Computed values

Fe6Al2O [Fm-3m], 120° spin structure / DFT (PBEsol) (remark: doubtful) / total energy with respect to the ferromagnetically initialised state 37.76 meV per Fe atom
FeGaGe [Fddd] / r2SCAN meta-GGA / Fe 3d partial density of states at the Fermi level per eV per Fe atom 0.84 / Ga 4s partial density of states at the Fermi level per eV per Ga atom 0.063 / Ga 4p partial density of states at the Fermi level per eV per Ga atom 0.19 / Ge 4s partial density of states at the Fermi level per eV per Ge atom 0.051 / Ge 4p partial density of states at the Fermi level per eV per Ge atom 0.23
PNF2 [Cmc2_1], carbon replacing nitrogen (CN) / the study of a defect (r2SCAN+rVV10, along one configuration coordinate) / FWHM of the defect emission band at 300 K 0.82 eV / HR factor of the defect 12.1
CsK2MnS4 [I-42m] / TASK / magnetic moment 0.25 μB per atom
Ru5Si3 [Pbam], (010) surface, ending in half a plane of RuSi over Ru / r2SCAN meta-GGA / tensile surface stress τ averaged over in-plane directions 3.8 N/m
Pm-3m TiRu(110) on C2/m Al2O3(100) / r2SCAN+rVV10 (remark: this method failed a lab check: work of separation) / work of separation W_sep 0.95 J/m2
ZrSnSe4, 2D slab, under an in-plane biaxial strain of -1% / r2SCAN meta-GGA / work function Φ 6.11 eV
LiTlTiF6 [P312] / HSE06 hybrid DFT / theoretical electronic band gap 4.90 eV
La2MgO4 [Cmce], holes / HSE06 with spin–orbit coupling / Seebeck coefficient S at T = 900 K and doping concentration 1e+18 cm⁻³ 876 μV/K / Seebeck coefficient S at T = 900 K and doping concentration 1e+19 cm⁻³ 678 μV/K / Seebeck coefficient S at T = 900 K and doping concentration 1e+20 cm⁻³ 480 μV/K / Seebeck coefficient S at T = 900 K and doping concentration 1e+21 cm⁻³ 284 μV/K
Y2Ni2Ga [Immm], -1.5% biaxial strain in the (001) plane / DFT (PBEsol) / wavenumber of the lowest-lying optical phonon at the Brillouin zone centre (negative if imaginary) 126.7 1/cm
KSbH2Br8 [P-1] / r2SCAN+rVV10 shifted to the HSE06 gap / refractive index in the long-wavelength limit 1.97 / high-frequency relative permittivity 3.90 / refractive index at 589 nm 2.28 / optical birefringence (λ → ∞) 0.116 / birefringence (λ = 589 nm) 0.230 / absorption threshold for vertical transitions at α = 1 μm⁻¹ 1.99 eV
Ga2Mo4O9 [P-3] / r2SCAN+U / bulk modulus K 208 GPa
CdP2 [Pna2_1], -1% strain applied along the [010] axis / PBEsol+D3(BJ) / theoretical electronic band gap 1.32 eV; vs experiment: unstrained CdP2 (phase not stated): band gap = 2.02 eV
Sc6Co5Zn [Immm] / r2SCAN meta-GGA / Drude plasma frequency 4.07 eV / root-mean-square Fermi velocity 4.70 ×10⁵ m/s / product of electrical resistivity ρ and carrier mean free path λ 15.4 ×10⁻¹⁶ Ω m² / lowest Drude plasma frequency 3.81 eV / highest plasma frequency ω_p in any direction 4.26 eV / product of resistivity and electron mean free path along the most favourable axis 13.4 ×10⁻¹⁶ Ω m²
KIrTeO6 [Imma] / r2SCAN shifted to the HSE06 gap / theoretical onset–gap separation (E_onset − E_gap) 0.20 eV / absorption threshold for vertical transitions at α = 10 μm⁻¹ 1.87 eV / ideal solar cell efficiency η (thickness L = 0.5 μm, direct absorption) 25.9 %
SnO on HfSSe / r2SCAN+rVV10 with HSE06 band edges (remark: this method failed a lab check: barrier for holes) / VBM of HfSSe relative to SnO 0.0269 eV
CsIO3 [R3m] / r2SCAN shifted to the HSE06 gap / refractive index in the long-wavelength limit 1.85 / high-frequency relative permittivity 3.42 / refractive index at 589 nm 1.89 / optical birefringence (λ → ∞) 0.165 / birefringence (λ = 589 nm) 0.187 / Abbe number 27
BaCaSbF7 [P2_1/c] / r2SCAN meta-GGA / mean atomic volume 15.8 Å3/atom
K3Tb2SbTe6 [C2/m] / r2SCAN+rVV10 / mean atomic volume 35.1 Å3/atom
CeNiC2 [Amm2] / r2SCAN+D4 / modulus of elasticity in shear (isotropic) 87.2 GPa / E_iso 218 GPa / isotropic Poisson's ratio 0.247 / second-order elastic constant C11 197 GPa / second-order elastic constant C12 68.2 GPa / second-order elastic constant C13 80.1 GPa
Mg12IrIn6 [R-3] / r2SCAN meta-GGA / real part of the dielectric function at 633 nm -23 / imaginary part of the dielectric constant at a wavelength of 633 nm 22
Pd4Sb [P-1] / r2SCAN meta-GGA / d_NN(Pd–Sb) 2.61 Å
WPd12In3 [P4/mmm] / r2SCAN meta-GGA / N(E_F) with SOC 0.39 per eV per atom
SnHgSe2 [P63mc] / r2SCAN+rVV10 / enthalpy of formation -0.20 eV atom⁻¹